First-principles data

Task: estimate the r²SCAN + SOC result for C₁₆H₁₆N₄O in P-1.
Answer: spin splitting ΔEVB 0.00 meV, spin-splitting parameter α of the valence band 0.00 eV Å, SOC-induced conduction-band spin splitting 0.00 meV and SOC-induced spin-splitting parameter α (conduction band) 0.00 eV Å

Q: What does r²SCAN give for Au₂ZnSiS₂Se₂ in C2?
A: The electron band mass is 0.23 m_0.